compound & space group & method & result \\
\hline
TiTaSe4 & C2/m, no. 12 & rev-vdW-DF2 & unit-cell volume 260.6 Å³; number of formula units Z 2 \\
ordered HfS0.5Se1.5 & P2/m, no. 10 & r2SCAN+D3(BJ) & unit-cell volume (12 atoms) 295.1 Å³ \\
ScNi3CuB & P6/mmm, no. 191 & DFT-r2SCAN & unit-cell volume (Z = 2) 140.2 Å³ \\
α-GaPO4 & P3_121, no. 152 & MACE-MPA-0 (machine-learned potential) & unit-cell volume 248.0 Å³; number of formula units Z 3; volume per atom 13.78 Å³ \\